1. Fr2PoI4Br2 [I4/mmm]: r²SCAN volume 46.1 Å³/atom
2. tetragonal KCuZnTe2 [#119], element: Cu: r2SCAN+rVV10, harmonic lowest optical phonon at Γ (negative if imaginary) by r2SCAN -21 cm⁻¹, highest phonon at Γ without the LO shift by r2SCAN 187 cm⁻¹, lowest phonon among the waves that double the cell (negative if imaginary) by r2SCAN -32 cm⁻¹, most imaginary phonon (negative, or 0 if there is none) by r2SCAN -32 cm⁻¹, top of the phonon spectrum by r2SCAN 195 cm⁻¹
3. (111) facet of Pt (350 °C, 100 Pa): VASP (RPBE) lowest exchange energy with the second layer 0.00 eV, barrier of OH + H 0.69 eV, log10 of the cleaning time in seconds -1.82
4. beta-BaCu4S3: HSE theoretical band gap 1.62 eV
5. trigonal ordered Sn0.625Si0.375 [#156]: LAK (remark: doubtful: it includes the strain energy of another functional's geometry) formation energy 0.28 eV/atom
6. diamond-cubic Ge [Fd-3m]: GGA-PBEsol bulk modulus 68 GPa; vs lab value: bulk modulus = 77.2 GPa (diamond, 298 K)
7. rhombohedral Rb3TlF6 [#148]: r²SCAN electronic permittivity 2.11, lowest optical vibration at Γ 52 cm⁻¹, highest vibration at Γ, with the longitudinal shift 454 cm⁻¹
8. rock-salt strontium sulfide, +1.5% shear strain between [001] and [110]: GW (G0W0 from PBE) theoretical smallest direct gap 4.365 eV; vs lab value: unstrained SrS (NaCl structure, Fm-3m): smallest direct gap = 4.83 eV (2 K, at X)
9. monoclinic Ti7C2N5 [#12], C2/m order with 48% unlike pairs: GGA-PBE theoretical band gap 0.00 eV
10. tetragonal RbAuI2 [#140]: r2SCAN+rVV10 density 5.54 g/cm³, energy above competing phases 42 meV/atom, cohesive energy 2.75 eV/atom
11. tetragonal rutile tin dioxide, +3% biaxial strain in the (001) plane: rigid-ion Morse (force field) energy relative to the unstrained cell 25.83 meV/atom, mean in-plane stress, positive in tension 10.96 GPa
12. cubic MnRh4Ga3 [#229]: GGA-PBE formation energy -0.60 eV/atom